DFT results

Within r2SCAN+rVV10, Si$_2$Te$_2$I (space group P$\bar{1}$) is found to have a band centre from the valence band top (filled shells, I 5p) of -2.65 eV.
Within r2SCAN meta-GGA, KY$_2$AgS$_4$ (space group Cmcm) is found to have a band centre from the valence band top (filled shells, S 3p) of -2.39 eV.
K3In4Br8 (space group C2/m) was studied in r2SCAN+rVV10, where its band centre from the valence band top (filled shells, Br 4p) equals -3.28 eV.
Cs6AlAs3 (space group P21/m) was studied in r2SCAN+rVV10, where its band centre from the valence band top (filled shells, As 4p) equals -0.92 eV.
Within r2SCAN+rVV10, TaTe$_4$I (space group P$\bar{1}$) is found to have a band centre from the valence band top (filled shells, I 5p) of -1.83 eV.
Within r2SCAN+rVV10, GdAtCl$_2$ (space group C2/m) is found to have a band centre from the valence band top (filled shells, Cl 3p) of -2.75 eV.
Within r2SCAN+rVV10, Rb$_2$Pb$_3$Br$_8$ (space group C2/m) is found to have a band centre from the valence band top (filled shells, Br 4p) of -1.38 eV.
CsCmTe$_4$ (space group P4/nbm) was studied in r2SCAN+rVV10, where its band centre from the valence band top (filled shells, Te 5s) equals -11.27 eV, its electrons per atom (filled shells, Te 5p) equals 4.4 and its band centre from the valence band top (filled shells, Te 5p) equals -2.77 eV.
YAgMgTe$_3$ (space group P2$_1$/m) was studied in r2SCAN+rVV10, where its band centre from the valence band top (filled shells, Te 5p) equals -2.43 eV.
FeSn$_3$Te (space group Pm$\bar{3}$m) was studied in r2SCAN+rVV10, where its band centre from the valence band top (filled shells, Te 5s) equals -10.72 eV, its electrons per atom (filled shells, Te 5p) equals 4.5 and its band centre from the valence band top (filled shells, Te 5p) equals -2.05 eV.
KTb2CuS4 (space group Cmcm) was studied in r2SCAN meta-GGA, where its band centre from the valence band top (filled shells, S 3p) equals -2.93 eV.
Within r2SCAN+U, RbKUCl$_6$ (space group P$\bar{3}$1c) is found to have a band centre from the valence band top (filled shells, U 5f) of -0.77 eV, an electrons per atom (filled shells, Cl 3p) of 5.5 and a band centre from the valence band top (filled shells, Cl 3p) of -2.32 eV.
Ba$_2$SnTe$_2$S$_2$ (space group P2$_1$/m) was studied in r2SCAN+rVV10, where its band centre from the valence band top (filled shells, Te 5s) equals -10.34 eV, its electrons per atom (filled shells, Te 5p) equals 4.8, its band centre from the valence band top (filled shells, Te 5p) equals -1.62 eV, its electrons per atom (filled shells, S 3p) equals 5.0 and its band centre from the valence band top (filled shells, S 3p) equals -2.42 eV.
PdSn$_2$Cl$_6$ (space group P2$_1$/c) was studied in r2SCAN+rVV10, where its band centre from the valence band top (filled shells, Cl 3p) equals -2.79 eV.
K2Sn2S3 (space group I213) was studied in r2SCAN+rVV10, where its band centre from the valence band top (filled shells, S 3p) equals -2.34 eV.
Within r2SCAN+rVV10, In$_3$AsP$_2$ (space group Cc) is found to have a band centre from the valence band top (filled shells, As 4p) of -2.39 eV, an electrons per atom (filled shells, P 3p) of 3.8 and a band centre from the valence band top (filled shells, P 3p) of -2.68 eV.
RbAu2PS4 (space group I222) was studied in r2SCAN+rVV10, where its band centre from the valence band top (filled shells, S 3p) equals -3.48 eV.
Within r2SCAN+rVV10, AgUSe$_3$ (space group R$\bar{3}$) is found to have a band centre from the valence band top (filled shells, Se 4p) of -2.07 eV.
Within r2SCAN+rVV10, RbLiNpS$_3$ (space group Cmcm) is found to have a band centre from the valence band top (filled shells, S 3p) of -1.88 eV.
Rb$_2$BaPaSe$_4$ (space group P2/m) was studied in r2SCAN+rVV10, where its band centre from the valence band top (filled shells, Pa 5f) equals -0.90 eV, its electrons per atom (filled shells, Se 4p) equals 4.9 and its band centre from the valence band top (filled shells, Se 4p) equals -2.57 eV.
Within r2SCAN+rVV10, ZnInBr$_3$ (space group P1) is found to have a band centre from the valence band top (filled shells, Br 4p) of -2.29 eV.
Within r2SCAN+rVV10, RbBaNpS$_4$ (space group I4mm) is found to have a band centre from the valence band top (filled shells, Np 5f) of -1.23 eV, an electrons per atom (filled shells, S 3p) of 4.7 and a band centre from the valence band top (filled shells, S 3p) of -1.99 eV.
Within r2SCAN+rVV10, CrGeTe$_3$ (chromium germanium telluride) (space group R$\bar{3}$) is found to have a band centre from the valence band top (filled shells, Te 5s) of -10.97 eV, an electrons per atom (filled shells, Te 5p) of 4.3 and a band centre from the valence band top (filled shells, Te 5p) of -2.54 eV.
Within r2SCAN+rVV10, KGaCl$_4$ (potassium tetrachlorogallate) (space group Pnna) is found to have a band centre from the valence band top (filled shells, Cl 3p) of -1.16 eV.
Sr$_2$PbCdCl$_8$ (space group P2/m) was studied in r2SCAN+rVV10, where its band centre from the valence band top (filled shells, Cl 3p) equals -1.64 eV.
BaLa2In2Se7 (space group Pbam) was studied in r2SCAN+rVV10, where its band centre from the valence band top (filled shells, In 5s) equals -6.03 eV, its electrons per atom (filled shells, In 5p) equals 1.7, its electrons per atom (filled shells, Se 4p) equals 4.7 and its band centre from the valence band top (filled shells, Se 4p) equals -2.04 eV.
Cs$_2$Pb$_2$Te$_3$ (space group C2/c) was studied in r2SCAN+rVV10, where its band centre from the valence band top (filled shells, Te 5s) equals -10.38 eV, its electrons per atom (filled shells, Te 5p) equals 4.7 and its band centre from the valence band top (filled shells, Te 5p) equals -1.67 eV.
Within r2SCAN+rVV10, KSr$_2$SbCl$_8$ (space group P2/m) is found to have a band centre from the valence band top (filled shells, Cl 3p) of -1.94 eV.
Within r2SCAN+rVV10, Cs2NaTlBr6 (space group Fm-3m) is found to have a band centre from the valence band top (filled shells, Br 4p) of -1.02 eV.
Within r2SCAN+rVV10, Ba2As2S5 (space group Pca21) is found to have a band centre from the valence band top (filled shells, S 3p) of -2.30 eV.
Within r2SCAN+rVV10, TlAgSn$_2$Cl$_6$ (space group P1) is found to have a band centre from the valence band top (filled shells, Sn 5s) of -4.52 eV, an electrons per atom (filled shells, Sn 5p) of 1.4, an electrons per atom (filled shells, Cl 3p) of 5.4 and a band centre from the valence band top (filled shells, Cl 3p) of -2.57 eV.
Within r2SCAN+rVV10, PbCdIn$_2$I$_6$ (space group R3) is found to have a band centre from the valence band top (filled shells, In 5s) of -2.47 eV, an electrons per atom (filled shells, In 5p) of 0.9, an electrons per atom (filled shells, I 5p) of 5.4 and a band centre from the valence band top (filled shells, I 5p) of -1.85 eV.